Simulation summary

[r2SCAN meta-GGA] Ca1 Cu2 Sn1 in #194, 119Sn Mössbauer resonance: isomer shift at Sn nuclei (CaSnO3 or SnO2 standard) = 1.53 mm/s, Sn quadrupole splitting = -0.55 mm/s, electric field gradient Vzz at Sn = 6.61 ×10²¹ V/m², Sn-site field-gradient asymmetry parameter = 0.00
[r2SCAN meta-GGA] Pt5AlSn in P4/mmm, 119Sn Mössbauer spectrum: isomer shift at Sn nuclei (CaSnO3 or SnO2 standard) = 1.38 mm/s, Sn quadrupole splitting = 0.54 mm/s, electric field gradient Vzz at Sn = -6.51 ×10²¹ V/m², Sn-site field-gradient asymmetry parameter = 0.00
[r2SCAN meta-GGA] In1 Sn1 Sr1 Zn2 in #107, 119Sn Mössbauer resonance: isomer shift at Sn nuclei (CaSnO3 or SnO2 standard) = 1.87 mm/s, Sn quadrupole splitting = -0.31 mm/s, electric field gradient Vzz at Sn = 3.77 ×10²¹ V/m², Sn-site field-gradient asymmetry parameter = 0.00
[r2SCAN meta-GGA] Ce3 Na4 S8 Sn1 in #166, 119Sn Mössbauer resonance: isomer shift at Sn nuclei (CaSnO3 or SnO2 standard) = 3.99 mm/s, Sn quadrupole splitting = -0.03 mm/s, electric field gradient Vzz at Sn = 0.35 ×10²¹ V/m², Sn-site field-gradient asymmetry parameter = 0.18
[r2SCAN meta-GGA] Au1 Ba1 In1 Sn2 in #107, 119Sn Mössbauer resonance: isomer shift at Sn nuclei (CaSnO3 or SnO2 standard) = 2.31 mm/s, Sn quadrupole splitting = 1.16 mm/s, electric field gradient Vzz at Sn = -13.8 ×10²¹ V/m², Sn-site field-gradient asymmetry parameter = 0.32
[r2SCAN meta-GGA] In3 Mg8 Sn2 in #65, 119Sn Mössbauer resonance: isomer shift at Sn nuclei (CaSnO3 or SnO2 standard) = 1.87 mm/s, Sn quadrupole splitting = -0.55 mm/s, electric field gradient Vzz at Sn = 6.59 ×10²¹ V/m², Sn-site field-gradient asymmetry parameter = 0.24
[r2SCAN meta-GGA] Sc6 Si1 Sn2 in #189, 119Sn Mössbauer resonance: isomer shift at Sn nuclei (CaSnO3 or SnO2 standard) = 1.75 mm/s, Sn quadrupole splitting = -0.61 mm/s, electric field gradient Vzz at Sn = 7.38 ×10²¹ V/m², Sn-site field-gradient asymmetry parameter = 0.00
[r²SCAN+rVV10] Cl6 Cs2 Mn1 Sn1 in #225, 119Sn Mössbauer resonance: isomer shift at Sn nuclei (CaSnO3 or SnO2 standard) = 4.32 mm/s, Sn quadrupole splitting = 0.02 mm/s, electric field gradient Vzz at Sn = -0.27 ×10²¹ V/m², Sn-site field-gradient asymmetry parameter = 0.00
[r²SCAN+rVV10] Mg4 Se6 Sn1 in #9, 119Sn Mössbauer resonance: isomer shift at Sn nuclei (CaSnO3 or SnO2 standard) = 1.53 mm/s, Sn quadrupole splitting = 0.65 mm/s, electric field gradient Vzz at Sn = 6.82 ×10²¹ V/m², Sn-site field-gradient asymmetry parameter = 0.97
[r²SCAN+rVV10] Au3SnSb in P21/m, 119Sn Mössbauer spectrum: isomer shift at Sn nuclei (CaSnO3 or SnO2 standard) = 2.05 mm/s, Sn quadrupole splitting = 0.60 mm/s, electric field gradient Vzz at Sn = -6.50 ×10²¹ V/m², Sn-site field-gradient asymmetry parameter = 0.84